DFT results

## V3W2 (Fmmm)
PET-OMAD-S (machine-learned potential) results
unit cell volume (Z = 4): 279.7 Å³
volume per atom: 13.98 Å³